crystal & theory & remark & result \\
\hline
Im-3m Nb(100) on Pm-3m Mg3NF3(100) & r2SCAN+rVV10 & this method failed a lab check: work of separation & ideal work of separation 1.36 J m⁻² \\
WN(10-10)/cubic GaN(100) stack & r2SCAN+rVV10 & this method failed a lab check: work of separation & ideal work of separation 3.06 J m⁻² \\
Nb$_{3}$B$_{2}$(110)/NbRh$_{3}$(110) stack & r2SCAN+rVV10 & - & ideal work of separation 5.11 J m⁻²; smallest cross-interface atomic separation 2.15 angstrom \\
Te$_{2}$O$_{5}$(001)/ZrS$_{3}$(001) stack & r2SCAN+rVV10 & - & ideal work of separation 0.235 J m⁻²; smallest cross-interface atomic separation 2.94 angstrom; interface dipole barrier 0.594 eV \\
tetragonal YSi$_{2}$(001)/LaPd$_{3}$(100) stack & r2SCAN+rVV10 & - & ideal work of separation 3.99 J m⁻²; smallest cross-interface atomic separation 2.27 angstrom; Φ(YSi$_{2}$) − Φ(LaPd$_{3}$) -0.319 eV \\
cubic HfO$_{2}$(111)/cubic GaN(110) stack & r2SCAN+rVV10 & - & ideal work of separation 2.12 J m⁻²; smallest cross-interface atomic separation 1.87 angstrom; interface dipole barrier -0.00999 eV \\
Ba$_{2}$Nb$_{5}$O$_{9}$(001)/Ag$_{2}$F(10-10) stack & r2SCAN+rVV10 & - & ideal work of separation 1.99 J m⁻²; smallest cross-interface atomic separation 2.57 angstrom; Φ(Ba$_{2}$Nb$_{5}$O$_{9}$) − Φ(Ag$_{2}$F) -2.84 eV \\
LiRhO$_{2}$(0001)/CuInSe$_{2}$(103) stack & r2SCAN+rVV10 & - & ideal work of separation 0.642 J m⁻²; smallest cross-interface atomic separation 2.16 angstrom; interface dipole barrier -2.56 eV \\
CuAl$_{2}$(101)/SrZn$_{2}$P$_{2}$(10-11) stack & r2SCAN+rVV10 & this method failed a lab check: work of separation & ideal work of separation 0.99 J m⁻² \\
Ti$_{3}$B$_{4}$(001)/Pd$_{7}$Se$_{4}$(010) stack & r2SCAN+rVV10 & - & ideal work of separation 3.58 J m⁻²; smallest cross-interface atomic separation 2.30 angstrom; Φ(Ti$_{3}$B$_{4}$) − Φ(Pd$_{7}$Se$_{4}$) -1.05 eV \\
Fd-3m LuIr2(100) on I-42m Zr3GeO8(001) & r2SCAN+rVV10 & this method failed a lab check: work of separation & ideal work of separation 2.79 J m⁻² \\
Pt(001) deposited on Sr-terminated SrZrO$_{3}$(010) & r2SCAN+rVV10 & this method failed a lab check: a work of adhesion's change between two substrates & ideal work of separation 1.50 J m⁻²; work of adhesion (limited to the metal's work of cohesion) 1.50 J m⁻²; equilibrium wetting angle θ$_{eq}$ 114 deg \\
tetragonal HfO$_{2}$(100)/AlInAs$_{2}$(100) [zincblende (110)] stack & r2SCAN+rVV10 & - & ideal work of separation 1.26 J m⁻²; smallest cross-interface atomic separation 1.72 angstrom; interface dipole barrier -2.47 eV \\
BaZrO$_{3}$(100)/Cu$_{2}$CdSnTe$_{4}$(001) stack & r2SCAN+rVV10 & - & ideal work of separation 0.82 J m⁻²; smallest cross-interface atomic separation 1.91 angstrom; interface dipole barrier -0.42 eV \\
RbDyO$_{2}$(0001)/InP(110) stack & r2SCAN+rVV10 & - & ideal work of separation 0.250 J m⁻²; smallest cross-interface atomic separation 3.59 angstrom; interface dipole barrier -2.37 eV \\
CuAu(101) on SnO2(101) (rutile structure) & r2SCAN+rVV10 & this method failed a lab check: a work of adhesion's change between two substrates & ideal work of separation 1.38 J m⁻²; work of adhesion (limited to the metal's work of cohesion) 1.38 J m⁻²; equilibrium wetting angle θ$_{eq}$ 91 deg \\